Calculated properties

crystal; symmetry; case; method; remark; result; observed
Pd6Zn5Si; Immm, no. 71; -; r2SCAN; -; product of resistivity and electron mean free path along the least favourable axis 15.5 ×10⁻¹⁶ Ω m²; -
SrGa2As2; P63/mmc, no. 194; -; r2SCAN; -; E_form -0.78 eV per atom; -
Cs2PaSI5; I4mm, no. 107; -; r2SCAN+rVV10; -; "V_zz(Cs) -0.36 ×10²¹ V/m²; asymmetry parameter η of the Cs EFG tensor 0.52; magnitude of the Cs quadrupole coupling constant 0.030 MHz; highest zero-field quadrupole resonance frequency of the Cs nuclei 0.006 MHz; V_zz(Pa) -15.0 ×10²¹ V/m²; asymmetry parameter η of the Pa EFG tensor 0.00"; -
AgZnCrF6; P-31c, no. 163; -; r2SCAN+U; -; "V_zz(Cr) 0.67 ×10²¹ V/m²; asymmetry parameter η of the Cr EFG tensor 0.00; magnitude of the Cr quadrupole coupling constant 2.43 MHz; highest zero-field quadrupole resonance frequency of the Cr nuclei 1.21 MHz; V_zz(F) -7.64 ×10²¹ V/m²; asymmetry parameter η of the F EFG tensor 0.68"; -
wurtzite CdS; P63mc, no. 186; -; mBJ; -; calculated lowest direct bandgap 2.691 eV; band gap = 2.42 eV (hexagonal)
Mg12Zn3InSe16; R3m, no. 160; -; r2SCAN; -; E_form -1.26 eV per atom; -
Na2NpS3; C2/m, no. 12; -; r2SCAN; -; E_form -1.75 eV per atom; -
Be1 Cu2 Se4 Sn1; I4̄, tetragonal; erbium on the copper site, site 2a at 0 0 0; r2SCAN with HSE06 band edges; "further charges may be stable; 4f levels left out"; "(0/2+) level relative to the valence band maximum 0.85 eV; (0/2+) level's depth below the conduction band minimum 0.35 eV"; -
ScAu4; I4/m, no. 87; -; r2SCAN; -; high-energy cut-off of the phonon spectrum 28 meV; -
Ge5AsTe4; I4/mmm; -; r2SCAN+rVV10; -; Fermi-level density of states g(E_F) in the presence of SOC 0.41 per eV per atom; -
NaZnAs; P4/nmm, no. 129; at 300 kelvin; r2SCAN; -; "median phonon MFP for thermal transport 7.9 nm; median group velocity v_g of the heat carriers 2.1 km/s; median τ_ph (heat carriers) 4.2 ps"; -
BePo; P63mc, no. 186; -; r2SCAN+rVV10; -; "effective mass of conduction electrons within the a–b plane 0.40 m0; electron effective mass along the c axis 0.26 m0"; -